{"compound": "β-gallium(III) oxide", "experiment": "smallest direct gap 4.9 eV (β, ARPES)", "method": "evGW0 from r²SCAN", "minimum vertical QP gap in eigenvalue-only self-consistent GW with fixed W (evGW0) [eV]": 5.21}